Calculated properties

formula	space group	theory	result
In3TlLi6	P2_1/m	DFT-r2SCAN	unit-cell volume (Z = 2) 379.0 Å³
rocksalt germanium monosulfide	Fm-3m	DFT (LDA)	unit-cell volume 148.0 Å³; number of formula units Z 4; volume per atom 18.50 Å³
Mn6BGe2	P-62m	DFT-r2SCAN	unit-cell volume 115.2 Å³; number of formula units Z 1
rock-salt PbTe	Fm-3m	LAK	unit-cell volume 300.0 Å³; number of formula units Z 4
Li4SiGeS6	Cm	DFT-HSE06	unit-cell volume 471.4 Å³; number of formula units Z 2; volume per atom 19.64 Å³
Mg2CuGaSe4	I-42m	DFT-r2SCAN	unit-cell volume (Z = 2) 383.7 Å³
Ge3AsP2	C2/m	rVV10	unit-cell volume (Z = 4) 551.8 Å³
Al2CS	P3m1	PET-OMAD-S (machine-learned potential)	unit-cell volume (4 atoms) 61.41 Å³
K2RuCl4Br2	I4/mmm	DFT-r2SCAN	unit-cell volume 496.1 Å³; number of formula units Z 2; volume per atom 27.56 Å³
Ir3Ta2Ti	Cmmm	DFT-r2SCAN	unit-cell volume (24 atoms) 373.0 Å³; volume per atom 15.54 Å³
vacancy-ordered double perovskite rubidium hexachlorostannate	-	MACE-MPA-0 (machine-learned potential)	unit-cell volume 1135 Å³; number of formula units Z 4; volume per atom 31.52 Å³
Rh4Cr3Si	I4/mmm	DFT-r2SCAN	unit-cell volume (Z = 2) 214.2 Å³; volume per atom 13.39 Å³